Calculated properties

Formula  Space group  Functional  Result
CdSbP  Pna2_1, no. 33  r2SCAN+rVV10  cell volume 343.8 Å³; number of formula units Z 4; volume per atom 28.65 Å³
WMo3S5Se3  Pm  PBE+D3(BJ)  cell volume (12 atoms) 219.2 Å³
Ba2ZrTiO6  Fm-3m, no. 225  GGA-PBEsol  cell volume 539.8 Å³; number of formula units Z 4
ScHfZrCu  P4mm, no. 99  r2SCAN meta-GGA  cell volume (4 atoms) 81.12 Å³; volume per atom 20.28 Å³
SrTiO3  P4mm  SevenNet-l3i5 (machine-learned potential)  cell volume 61.78 Å³; number of atoms in the cell 5
Cd8SSe7  Pm, no. 6  GGA-PBEsol  cell volume 444.7 Å³; number of formula units Z 1
Ti6MoSn  Pm-3, no. 200  PET-MAD-S 1.6 (machine-learned potential)  cell volume (8 atoms) 137.9 Å³; volume per atom 17.24 Å³
ScAsSe3  P2_1/m, no. 11  HSE06 hybrid DFT  cell volume 248.4 Å³; number of atoms in the cell 10; volume per atom 24.84 Å³
WGe2 (tungsten digermanide)  Fddd, no. 70  CHGNet 0.3.0 (machine-learned potential)  cell volume (24 atoms) 372.1 Å³
Ag2O3  Fdd2  r2SCAN meta-GGA  cell volume 500.4 Å³; number of atoms in the cell 40
DyPtSi  P6_3/mmc, no. 194  GGA-PBE  cell volume (6 atoms) 120.3 Å³
ordered Mg0.25Cd0.25Hg0.5Te  I-42m, no. 121  DFT-LDA  cell volume 529.4 Å³; number of atoms in the cell 16; volume per atom 33.09 Å³